Calculated properties

| compound | symmetry | measured | method | result |
|---|---|---|---|---|
| Ni3Pt3ScV | P63/mmc, no. 194 | - | r²SCAN | density 13.08 g/cm³; cohesive energy 5.52 eV/atom; states at Fermi level 0.65 per eV per atom |
| Na3La2Th | P-3m1 | - | r²SCAN | density 4.40 g/cm³; energy above competing phases 33 meV/atom; cohesive energy 2.81 eV/atom; states at Fermi level 0.81 per eV per atom |
| Ag2GdMg | Fm-3m, no. 225 | - | r²SCAN | density 7.64 g/cm³; cohesive energy 3.12 eV/atom; states at Fermi level 0.60 per eV per atom |
| AgCd | Pmma | - | r²SCAN | density 9.77 g/cm³; energy above competing phases -9 meV/atom; cohesive energy 2.04 eV/atom; states at Fermi level 0.26 per eV per atom |
| Mn5SiB2 | I4/mcm | - | PBE | density 6.79 g/cm³; energy above competing phases 8 meV/atom; cohesive energy 4.97 eV/atom; states at Fermi level 0.90 per eV per atom |
| AsCsF4 | P21, no. 4 | - | r²SCAN | density 3.90 g/cm³; energy above competing phases 8 meV/atom; cohesive energy 3.75 eV/atom |
| CaNiO2 | R-3m, no. 166 | - | r2SCAN+U | density 4.88 g/cm³ |
| linnaeite (Co3S4) | - | density 4.8772 g/cm³ (linnaeite, spinel type, 298 K, X-ray diffraction) | r²SCAN | density 4.81 g/cm³; energy above competing phases -62 meV/atom; cohesive energy 4.25 eV/atom |
| Bi2Te | P-3m1, no. 164 | - | LDA | density 9.14 g/cm³; states at Fermi level 0.05 per eV per atom |
| As4PbRh6 | P-6m2, no. 187 | - | PBE | density 10.55 g/cm³; energy above competing phases 18 meV/atom; cohesive energy 4.87 eV/atom; states at Fermi level 0.61 per eV per atom |
| Ru2SbP | Pmn21 | - | r²SCAN | density 9.28 g/cm³; cohesive energy 4.92 eV/atom; states at Fermi level 0.18 per eV per atom |
| BiBrSe3Sn2 | P4/mmm, no. 123 | - | r2SCAN+rVV10 | density 6.17 g/cm³; cohesive energy 3.11 eV/atom; states at Fermi level 0.092 per eV per atom |
| Li3P | Fm-3m, no. 225 | Li3P (Na3As type, P63/mmc): density 1.43 g/cm³ (298 K) | PBEsol | density 1.680 g/cm³; mean distance to the nearest neighbour 2.552 Å; lattice constant a 5.894 Å; mean distance from the P site to its 8 nearest neighbours 2.552 Å |
| AgBiOS | P4/nmm, no. 129 | - | r²SCAN | density 8.48 g/cm³; cohesive energy 3.45 eV/atom |
| F2OTh | I41/amd, no. 141 | F2OTh (phase not stated): density 9.1 g/cm³ | r2SCAN+rVV10 | density 8.48 g/cm³; energy above competing phases 64 meV/atom; cohesive energy 7.08 eV/atom |
| Na2S4O6·2H2O | C2, no. 5 | - | r2SCAN+rVV10 | density 2.22 g/cm³; energy above competing phases 41 meV/atom; cohesive energy 3.91 eV/atom |
| Po2Ru | P31m, no. 157 | - | r2SCAN+rVV10 | density 10.84 g/cm³; cohesive energy 3.91 eV/atom; states at Fermi level 0.353 per eV per atom |
| P2SbSe6Tl | Pc, no. 7 | - | r2SCAN+rVV10 | density 5.28 g/cm³; energy above competing phases 15 meV/atom; cohesive energy 3.09 eV/atom |
| BCo | Cmcm, no. 63 | BCo (Pnma): density 7.32 g/cm³ (theoretical density) | r²SCAN | density 7.59 g/cm³; energy above competing phases 20 meV/atom; cohesive energy 5.73 eV/atom; states at Fermi level 0.31 per eV per atom |
| Ba7O17V4 | R-3m, no. 166 | - | r²SCAN | density 4.69 g/cm³; energy above competing phases 85 meV/atom; cohesive energy 5.93 eV/atom |
| TlTaS3 | R3m | - | r²SCAN | density 6.83 g/cm³; cohesive energy 4.57 eV/atom |
| LuPdSn | P-62m, no. 189 | - | r²SCAN | density 10.65 g/cm³; energy above competing phases -99 meV/atom; cohesive energy 4.82 eV/atom; states at Fermi level 0.36 per eV per atom |
| CaNb2O4 | Pmc21 | - | r²SCAN | density 5.46 g/cm³; energy above competing phases 26 meV/atom; cohesive energy 6.66 eV/atom |
| MoSb2Ti5 | P42/mcm, no. 132 | - | r²SCAN | density 6.92 g/cm³; energy above competing phases 54 meV/atom; cohesive energy 4.66 eV/atom; states at Fermi level 0.72 per eV per atom |
| Gd2MgZn | P4/mmm, no. 123 | - | PBE | density 6.51 g/cm³; cohesive energy 2.72 eV/atom; states at Fermi level 1.09 per eV per atom |
| Cl2Li3MgN | R3m, no. 160 | - | r²SCAN | density 2.11 g/cm³ |
| S3Te2 | Pnma, no. 62 | - | r2SCAN+rVV10 | density 4.36 g/cm³; cohesive energy 2.70 eV/atom |
| Cl2NbS2 | C2/m, no. 12 | density 3.45 g/cm³ (monoclinic, X-ray density) | vdW-DF-cx | density 3.52 g/cm³; energy above competing phases -39 meV/atom |
| Ac3O4Br | Cm | - | r²SCAN | density 7.79 g/cm³; energy above competing phases 81 meV/atom; cohesive energy 6.32 eV/atom |
| HgO7U2 | R-3m, no. 166 | - | r2SCAN+rVV10 | density 10.21 g/cm³; energy above competing phases 24 meV/atom; cohesive energy 5.93 eV/atom |
| RuTi3Zn2Zr3 | P-62m, no. 189 | - | r²SCAN | density 6.55 g/cm³; cohesive energy 4.72 eV/atom; states at Fermi level 1.08 per eV per atom |
| CsZnPO4 | Pnma | - | r²SCAN | density 4.12 g/cm³; energy above competing phases 15 meV/atom; cohesive energy 4.72 eV/atom |